(C4H5O2N3)(NH3) in P1; HSE06+D3; volume of the conventional unit cell 161.3 Å³; number of atoms in the cell 18
Bi2Sb2Se3Te3 in No. 8; PET-OMat-S+D3(BJ) (machine-learned potential); volume of the conventional unit cell 600.9 Å³; number of formula units Z 2
CaMn2O5 in Pmmn; PBEsol (remark: not the ground state); volume of the conventional unit cell (Z = 2) 168.2 Å³
Ge2H12B2N2 in P21/c; rVV10; volume of the conventional unit cell (36 atoms) 346.1 Å³
Ca4TeSI2 in No. 10; r²SCAN+D3(BJ)-ATM+SOC; volume of the conventional unit cell 235.9 Å³; number of atoms in the cell 8; volume per atom 29.48 Å³
In3AsS6 in No. 1; r²SCAN+rVV10; volume of the conventional unit cell (Z = 2) 440.2 Å³
φ-AgIn2 in No. 140; PET-MAD-S 1.6 (machine-learned potential); volume of the conventional unit cell (Z = 4) 270.2 Å³
InGa3PSb3 in P3m1; PET-OMAD-S (machine-learned potential); volume of the conventional unit cell 222.0 Å³; number of atoms in the cell 8; volume per atom 27.75 Å³
NbSiAs in No. 129; PBEsol; volume of the conventional unit cell (6 atoms) 95.09 Å³
MgLaNO in No. 123; HSE06; volume of the conventional unit cell 60.85 Å³; number of atoms in the cell 4; volume per atom 15.21 Å³
AgCu2In4 in No. 42; PET-OMat-S (machine-learned potential) (remark: doubtful: it relaxed to a cell whose proportions differ from the given one's by over 8%); volume of the conventional unit cell 575.1 Å³; number of formula units Z 4
CaMg6NiO8 in No. 123; r²SCAN+U; volume of the conventional unit cell (Z = 1) 159.2 Å³; volume per atom 9.950 Å³
Fe4ZrSi3 in No. 123; HSE06; volume of the conventional unit cell 90.51 Å³; number of formula units Z 1; volume per atom 11.31 Å³
Cu(N2)(AsF6) in P21/c; r²SCAN+rVV10; volume of the conventional unit cell (Z = 4) 525.6 Å³
Hf4In3 in No. 191; r²SCAN; volume of the conventional unit cell 150.6 Å³; number of formula units Z 1
La6MoSe12 in No. 148; PBEsol; volume of the conventional unit cell (hexagonal axes, 57 atoms) 1623 Å³
Mg4NiGa in No. 97; vdW-DF3-opt1; volume of the conventional unit cell 215.1 Å³; number of atoms in the cell 12; volume per atom 17.92 Å³
MgAg in No. 166; PBE; volume of the conventional unit cell (hexagonal axes) 114.1 Å³; number of formula units Z 3
Cs2Ge2Se5 in P-43m; r²SCAN+rVV10; volume of the conventional unit cell (18 atoms) 724.3 Å³
CsAuZnTe2 in No. 67; PET-OMAD-S (machine-learned potential); volume of the conventional unit cell (20 atoms) 667.5 Å³; volume per atom 33.38 Å³
SrNF in No. 164; rev-vdW-DF2; volume of the conventional unit cell 102.4 Å³; number of formula units Z 2
TiIrCdAl in F-43m; PET-OMat-S (machine-learned potential); volume of the conventional unit cell 256.7 Å³; number of formula units Z 4
NiAu3Al8 in No. 221; PBEsol; volume of the conventional unit cell 206.7 Å³; number of atoms in the cell 12; volume per atom 17.23 Å³
Y4PdAu2Zn in No. 166; r²SCAN+rVV10; volume of the conventional unit cell (hexagonal axes) 533.7 Å³; number of atoms in the cell 24
Hf2WMo3N6 in P3m1; PET-OMAD-S (machine-learned potential); volume of the conventional unit cell 124.8 Å³; number of formula units Z 1
Al3BP4 in No. 160; HISS; volume of the conventional unit cell (hexagonal axes) 434.9 Å³; number of formula units Z 3
B20 iron germanide; OFR2; volume of the conventional unit cell (Z = 4) 97.76 Å³; volume per atom 12.22 Å³
WC in P63mc; PBE; volume of the conventional unit cell 102.2 Å³; number of formula units Z 4
VMo2CrO6 in No. 146; PBEsol; volume of the conventional unit cell (hexagonal axes) 288.7 Å³; number of atoms in the cell 30
α-cristobalite silica; PBEsol; volume of the conventional unit cell (Z = 4) 179.2 Å³; volume per atom 14.93 Å³
YScGaAlN4 in No. 10; PBE; volume of the conventional unit cell 93.48 Å³; number of formula units Z 1
K2TiH6 in No. 225; r²SCAN; volume of the conventional unit cell 604.8 Å³; number of atoms in the cell 36